{"formula": "W2Ta3", "sg": "C2/m", "xc": "DFT (r2SCAN)", "volume of the conventional unit cell (Z = 2) [Å³]": 170.3, "volume per atom [Å³]": 17.03}
{"formula": "MnCu2Ga", "sg": "Fm-3m", "xc": "DFT-PBEsol", "unit-cell volume (16 atoms) [Å³]": 199.0, "volume per atom [Å³]": 12.44}
{"formula": "BaRh2Zn", "sg": "R-3m", "xc": "rev-vdW-DF2", "unit cell volume (hexagonal axes) [Å³]": 281.1, "number of formula units Z": 3}
{"formula": "Sr6NiZn2", "sg": "I4/m", "xc": "DFT (r2SCAN)", "unit-cell volume [Å³]": 1324, "number of atoms in the cell": 36}
{"formula": "Ca3BeN2O", "sg": "P4/mmm", "xc": "HISS", "unit cell volume (Z = 1) [Å³]": 98.90}
{"formula": "ordered Ga0.25Al0.75N", "sg": "Cm", "xc": "DFT (r2SCAN)", "volume of the unit cell (16 atoms) [Å³]": 170.4}
{"formula": "ScRh2In", "sg": "P4/mmm", "xc": "DFT (r2SCAN)", "cell volume V (4 atoms) [Å³]": 65.20, "volume per atom [Å³]": 16.30}
{"formula": "In2NbVO8", "sg": "I-4", "xc": "BEEF-vdW", "volume of the conventional unit cell (Z = 2) [Å³]": 283.5}
{"formula": "ScSbO3", "sg": "R3m", "xc": "DFT (r2SCAN)", "unit cell volume (hexagonal axes, 15 atoms) [Å³]": 221.8}
{"formula": "Sc4Y4As4BiSb3", "sg": "R3m", "xc": "hybrid DFT (HSE06)", "volume of the conventional unit cell (hexagonal axes, Z = 3) [Å³]": 1200, "volume per atom [Å³]": 25.01}
{"formula": "TaAl", "sg": "C2/m", "xc": "DFT-PBE", "cell volume V [Å³]": 136.0, "number of atoms in the cell": 8}
{"formula": "LiSiB", "sg": "F-43m", "xc": "DFT (r2SCAN)", "cell volume V (Z = 4) [Å³]": 124.4}
{"formula": "stannite-type CuZn2GaSe4", "xc": "r²SCAN+rVV10", "conventional cell volume (16 atoms) [Å³]": 352.0}
{"formula": "alpha-As", "xc": "rVV10", "cell volume V (hexagonal axes, 6 atoms) [Å³]": 142.9}
{"formula": "MgSiSbAs", "sg": "I2_12_12_1", "xc": "DFT (r2SCAN)", "volume of the unit cell (Z = 4) [Å³]": 425.7}
{"formula": "MgYScAu2", "sg": "I-4m2", "xc": "DFT-PBEsol", "volume of the conventional unit cell [Å³]": 217.2, "number of formula units Z": 2}
{"formula": "SrAg2SiS3Se", "sg": "P1", "xc": "r²SCAN+SOC", "conventional cell volume [Å³]": 182.2, "number of formula units Z": 1, "volume per atom [Å³]": 22.78}
{"formula": "Ni6AuZn5", "sg": "P2/m", "xc": "DFT (r2SCAN)", "unit-cell volume (Z = 1) [Å³]": 144.1}
{"formula": "Zn(NH2)F", "sg": "Pna2_1", "xc": "DFT (r2SCAN)", "unit cell volume [Å³]": 197.0, "number of atoms in the cell": 20}
{"formula": "CrF4", "sg": "Imm2", "xc": "r²SCAN+U", "unit cell volume (30 atoms) [Å³]": 476.4}
{"formula": "TeN2", "sg": "Fd-3m", "xc": "hybrid DFT (HSE06)", "volume of the unit cell (Z = 8) [Å³]": 606.9}
{"formula": "rock-salt SnTe", "xc": "PET-MAD-S 1.6 (machine-learned potential)", "unit-cell volume [Å³]": 260.7, "number of formula units Z": 4}
{"formula": "CdGa4As4S", "sg": "R3m", "xc": "DFT-PBEsol", "volume of the conventional unit cell (hexagonal axes) [Å³]": 690.8, "number of formula units Z": 3, "volume per atom [Å³]": 23.03}
{"formula": "TlGaAlP3", "sg": "P3m1", "xc": "DFT-PBEsol", "conventional cell volume [Å³]": 134.0, "number of formula units Z": 1}
{"formula": "ZnHfSb", "sg": "P4/nmm", "xc": "vdW-DF3-opt2", "cell volume V [Å³]": 124.8, "number of atoms in the cell": 6, "volume per atom [Å³]": 20.79}
{"formula": "stannite-type CuZn2InS4", "xc": "TM", "unit cell volume [Å³]": 321.8, "number of formula units Z": 2, "volume per atom [Å³]": 20.11}
{"formula": "Ga2AlAsP2", "sg": "C2", "xc": "GFN1-xTB (tight binding)", "remark": "doubtful: it relaxed to a cell whose proportions differ from the given one's by over 8%", "unit cell volume (Z = 2) [Å³]": 219.5}
{"formula": "CrF2", "sg": "P2_1/c", "xc": "LAK", "conventional cell volume [Å³]": 79.20, "number of formula units Z": 2}
{"formula": "FeRh2Pt", "sg": "I-4m2", "xc": "DFT-PBEsol", "volume of the unit cell [Å³]": 108.8, "number of formula units Z": 2}
{"formula": "Mg2PdTe2", "sg": "I-42d", "xc": "DFT (r2SCAN)", "unit cell volume [Å³]": 471.6, "number of atoms in the cell": 20}
{"formula": "TiCo2Al", "sg": "P4/mmm", "xc": "SevenNet-l3i5 (machine-learned potential)", "volume of the unit cell [Å³]": 48.99, "number of formula units Z": 1, "volume per atom [Å³]": 12.25}
{"formula": "γ-Ba4Ta2O9", "sg": "P6_3/m", "xc": "DFT-PBEsol", "conventional cell volume (Z = 2) [Å³]": 521.0, "volume per atom [Å³]": 17.37}